First-principles data

Q: What does r²SCAN give for SrTi2Ir3 (#123)?
A: The unit cell volume (6 atoms) is 103.9 Å³.

Q: What does rVV10 give for V3Te2 (#139)?
A: The cell volume V is 199.8 Å³ and the number of atoms in the cell is 10.

Task: estimate the HSE result for InGaAl3Sb5 (#44).
Answer: cell volume V 606.7 Å³ and number of atoms in the cell 20

Task: estimate the r²SCAN result for Cs2KYH6 (#4).
Answer: volume of the unit cell (20 atoms) 419.2 Å³

Q: What does PET-OMat-S (machine-learned potential) give for TiWO2 (#174)?
A: The unit cell volume is 140.4 Å³ and the number of formula units Z is 3.

Q: What does GGA-PBE give for Pt2In3Ga (#115)?
A: The conventional cell volume is 128.8 Å³ and the number of formula units Z is 1.

Q: What does GGA-PBE give for PTO (#160)?
A: The cell volume V (hexagonal axes, 15 atoms) is 194.2 Å³.

Task: estimate the MACE-MPA-0 (machine-learned potential) result for Hf8B3C5 (#139).
Answer: unit cell volume (32 atoms) 424.0 Å³

Task: estimate the r2SCAN+D3(BJ)-ATM result for Ga4P2SbAs (I-4).
Answer: unit cell volume 360.4 Å³ and number of formula units Z 2

Task: estimate the r²SCAN result for AgZn6AlTe2S6 (Pmn21).
Answer: unit cell volume 706.9 Å³ and number of formula units Z 2

Q: What does GGA-PBEsol give for gallium vanadate (#12)?
A: The unit cell volume (Z = 4) is 271.7 Å³.

Task: estimate the N12 result for Ca2ScNbO6 (#225).
Answer: volume of the unit cell (40 atoms) 501.5 Å³

Task: estimate the optB88-vdW result for Sr4PtPd (#12).
Answer: cell volume V 465.0 Å³ and number of atoms in the cell 12

Q: What does PET-MAD-S 1.6 (machine-learned potential) give for Ti2Si (I4/mcm)?
A: The unit cell volume (12 atoms) is 187.2 Å³.

Q: What does HSE give for TaNb2Mo4 (#160)?
A: The unit cell volume (hexagonal axes, Z = 3) is 355.0 Å³.

Q: What does SevenNet-l3i5 (machine-learned potential) give for MgFeO2 (#123)?
A: The cell volume V (Z = 1) is 39.44 Å³.

Q: What does DFT-LDA give for BaPdLiGa (#160)?
A: The unit cell volume (hexagonal axes) is 272.9 Å³ and the number of formula units Z is 3.

Q: What does GGA-PBEsol give for TiGeO4 (#65)?
A: The cell volume V (12 atoms) is 119.1 Å³.

Task: estimate the GGA-PBEsol result for pyrochlore La2Hf2O7 (Fd-3m).
Answer: cell volume 1228 Å³ and number of atoms in the cell 88

Q: What does GGA-PBEsol give for ferroelectric lithium tantalate (#161)?
A: The cell volume V (hexagonal axes, Z = 6) is 315.8 Å³ and the volume per atom is 10.53 Å³.

Q: What does r2SCAN+rVV10 give for CsCuHfSe3 (Cmcm)?
A: The volume of the unit cell is 624.7 Å³ and the number of formula units Z is 4.

Q: What does HSE give for CaZnGe (#63)?
A: The unit-cell volume (12 atoms) is 264.4 Å³.

Q: What does PET-OMAD-S (machine-learned potential) give for Pd2Au2Al (#139)?
A: The conventional cell volume is 152.2 Å³ and the number of formula units Z is 2.

Task: estimate the r2SCAN+rVV10 result for tin(IV) selenide (#166).
Answer: volume of the unit cell (hexagonal axes) 475.0 Å³, number of atoms in the cell 18 and volume per atom 26.39 Å³